Simulation summary

crystal; symmetry; method; bandgap calculated with the PBE0 hybrid functional [eV]
stillwellite-type SrBPO₅; -; PBE0; 8.18
LiAsO₂; Iba2; PBE0; 5.19
CrBO3; R-3c; PBE0; 5.03
Y₂C₂O₁₀S; C2; PBE0; 8.11